Simulation summary

Q: What does r2SCAN give for Rb2K(CO3)2 (C2/m)?
A: The theoretical band gap is 0.00 eV.

Task: estimate the HSE06 result for the (100) surface of In4PAs3 (Pmn21) (10.7 Å film).
Answer: mean distance to the closest neighbouring atom 2.593 angstrom, vertical distance between the film's topmost and bottommost nuclei 9.160 angstrom and closest atom–atom distance 2.512 angstrom

Q: What does r2SCAN give for Ti2Nb4C3P3 (C2/c)?
A: The resistivity × MFP, worst axis is 21.0 ×10⁻¹⁶ Ω m².

Task: estimate the r2SCAN result for Cs2NaInF6 (Fm-3m).
Answer: bulk modulus 40 GPa